r2SCAN gives intermetallic Pd6AuIn5 (Immm, No. 71) a lightness in the CIE L*a*b* color space of 72, a CIE 1976 a* coordinate of 17, a yellowness (b*) of 6 and a chroma C* of 18.